First-principles data

ordered TiPtGe0.75Si0.25 (Amm2, #38); r2SCAN; lowest optical phonon frequency at Γ (imaginary shown as negative): 89.06 1/cm; average lattice thermal conductivity at 300 K: 21.85 W/mK; isotopically pure lattice thermal conductivity κ_pure at 300 K, averaged over x, y and z: 22.27 W/mK
a-Ta2O5-ZrO2-Bi2O3-Ga2O3 (molar ratio 33.9:42.5:18.9:4.7); r²SCAN+rVV10 (remark: a learned potential made the glass); mass per unit volume: 7.283 g/cm^3; elastic modulus (E): 87.384 GPa; average cation coordination number: 5.868; average bond length d_avg: 2.095 Å; energy of formation ΔE_f: -2.824 eV per atom
wurtzite ZnO (P63mc), Al on Zn's site next to Si on Zn's site; HSE06; E_b (Al_Zn• + Si_Zn•• → (Al_Zn–Si_Zn)•••, positive = bound): -1.16 eV
Fe3PtP8 (iron platinum phosphide) (P2/m, #10); r2SCAN; V/N: 13.5 Å³ per atom
AlSiP (P3m1), at 300 K; r2SCAN; grain-interior phonon thermal conductivity parallel to a at 100 nm grain size: 35 W/mK; lattice thermal conductivity along the b axis within a single 100 nm grain: 35 W/mK; κ_L along c in a single 100 nm grain: 26 W/mK
Ba2RuZnO6 (Fm-3m); PBEsol (remark: not the ground state); speed of sound (longitudinal, polycrystalline): 5.679 km s⁻¹; polycrystalline transverse sound velocity: 2.978 km s⁻¹; Debye temperature Θ_D from the average sound velocity: 423.2 K
ordered Rb0.25K0.5Na0.25Br (P2/m, #10); LDA; harmonic mean of the directional hole effective masses: 1.034 m₀
ScBa2O3F (I4mm, #107), barium monovacancy (V_Ba), 2a site (0, 0, 0), most favorable growth conditions for the defect; r²SCAN with HSE06 band edges; E_f(q = +2, E_F = E_VBM): 3.66 eV; E_f(q = 0, E_F = E_VBM): 4.32 eV; E_f(q = -1, E_F = E_VBM): 4.41 eV; E_f(q = -2, E_F = E_VBM): 5.36 eV